Computed values

DFT-r2SCAN gives YCaS2 [P4/mmm] a lowest zone-center optical phonon frequency (negative if imaginary) of 122.9 cm^-1, a mean linear expansion coefficient α at 300 K of 11.76 ×10⁻⁶ K⁻¹, a basal-plane linear expansion coefficient α⊥ at 300 K of 11.94 ×10⁻⁶ K⁻¹, a c-axis coefficient of thermal expansion (CTE) at 300 K of 11.38 ×10⁻⁶ K⁻¹, an overall Grueneisen parameter (T = 300 K) of 1.626 and a CP(T = 300 K) of 93.68 J/(mol K).